PdGaSb [F-43m] was studied in DFT (r2SCAN), where its cell volume V (12 atoms) equals 245.2 Å³.